DFT results

Crystal & Space group & System & Functional & Remark & Result \\
\hline
Mg2RhAu4 & I4/mmm & - & DFT-r2SCAN & - & nearest neighbours (Au–Au) 2.77 Å; nearest neighbours (Mg–Rh) 2.77 Å \\
hexagonal AlBaGe & P63/mmc & - & DFT-r2SCAN & - & interband ε2 (3 eV) 13; interband ε2 (5 eV) 7.3 \\
rhombohedral ScKO2 & R-3m & point defect F_{O} & r²SCAN with HSE06 band edges & further charges may be stable & emission width at 300 K (hole capture at charge 0) 0.58 eV \\
triclinic Rb4NaGeO3N2H3 & P-1 & - & DFT-r2SCAN & - & calculated band gap 2.4 eV \\
YVO4 & Cmcm & interstitial O & r²SCAN with HSE06 band edges & - & transition level above valence band (-1/-2) 3.12 eV; transition level below conduction band (-1/-2) 1.76 eV \\
tetragonal ScBaF5 & P4/mmm & constrained to the BaYF5 lattice & G0W0+BSE & - & binding energy of the lowest direct exciton 1.508 eV; energy of the lowest bright exciton 7.240 eV; refractive index at 589 nm with excitons 1.660 \\
orthorhombic In2Rh & Cmc21 & +1.5% [001] uniaxial strain & DFT-PBEsol & - & lowest optical phonon at the zone centre (negative if imaginary) 28.00 cm⁻¹ \\
cubic Sn2Ca6NS & Fm-3m & - & r²SCAN+rVV10 & - & shear modulus 33.8 GPa; Young's modulus 83.2 GPa; Poisson ratio 0.23; density 3.36 g/cm³; hydrostatic bulk modulus 51.3 GPa; universal anisotropy index 0.01 \\
V6RhIr & Pm-3 & - & DFT-r2SCAN & - & colour CIELAB (L*) 85; colour CIELAB (a*) 1; colour CIELAB (b*) 3; colour CIELAB (C*) 3 \\
rhombohedral Ni15Co2Ca2 & R-3m & - & r²SCAN+SOC & - & orbital moments (spins along c, Co) 0.077 μB; orbital moments (spins along a, Co) 0.082 μB \\
rhombohedral MgBi2Te4 & R-3m & - & DFT-r2SCAN & - & net magnetic moment 0.0 μB per atom \\
orthorhombic perovskite SrRuO3(010) on top of tetragonal AlGaAs2(001) [zincblende (100)] & - & - & r²SCAN+rVV10 with HSE06 band edges & this method failed a lab check: a barrier's change between two metals on one substrate & electron barrier 0.93 eV; hole barrier 0.82 eV \\
monoclinic barium diselenide & C2/c & point defect H_{i}, at the chemical potential limit most favorable to the defect & r²SCAN+rVV10 with HSE06 band edges & - & formation energy with Fermi level in mid gap 1.38 eV \\
rhombohedral GaSiSe & R-3m & - & r²SCAN+rVV10 & - & nearest neighbours (Si–Si) 2.33 Å; nearest neighbours (Ga–Si) 2.39 Å; nearest neighbours (Ga–Se) 2.47 Å \\
Ga2TiO5 & Cmcm & - & r²SCAN shifted to the HSE06 gap & - & refractive index at 589 nm (along a) 2.03; refractive index at 589 nm (along b) 2.05; refractive index at 589 nm (along c) 2.08 \\
tetragonal GaRh2V(110) surface & P4/mmm & 3.9 Å slab & DFT-r2SCAN & - & work function 4.6 eV \\